LuBiO4 (space group Cmmm) / DFT (r2SCAN) / magnetic moment: 0.00 μB per formula unit
orthorhombic MnO8TaV2 (space group Cmmm, no. 65) / r2SCAN+U / net magnetic moment: 6.0 μB per formula unit
K2UO4 (space group I4/mmm) / DFT (r2SCAN) / total spin moment per formula unit: 0.00 μB
HgF2·H2O (space group P-1) / r2SCAN+rVV10 / magnetic moment: 0.00 μB per formula unit
orthorhombic BaCu4O8Sr (space group Cmmm, no. 65) / DFT (r2SCAN) / total spin moment: 0.00 μB per formula unit
NiAs-type PtBi (space group P63/mmc) / r2SCAN+rVV10 / net magnetic moment: 0.00 μB/formula unit
rhombohedral HoSe2Tl (space group R-3m, no. 166) / WC (remark: other calculations of this phase find no net moment) / net moment: 3.90 μB per formula unit
rhombohedral CeRbS2 (space group R-3m, no. 166) / EV93 / total magnetic moment: 1.0 μB/formula unit
tetragonal AgInS4Sn (space group P4122, no. 91) / DFT (r2SCAN) / magnetic moment per formula unit: 0.00 μB
K2OsBr6 (space group Fm-3m) / DFT-PBEsol / net magnetic moment: 2.00 μB per formula unit
orthorhombic AsCl2GaHg (space group Fddd, no. 70) / DFT (r2SCAN) / total magnetic moment per formula unit: 0.00 μB
monoclinic Cl3K2Mn (space group C2/m, no. 12) / r2SCAN+U+rVV10 / total spin moment: 0.00 μB/formula unit